DFT results

Formula & Symmetry & Method & Density of electronic states at εF [per eV per atom] \\
\hline
hexagonal zirconium monoxide & #189 & r²SCAN & 0.025 \\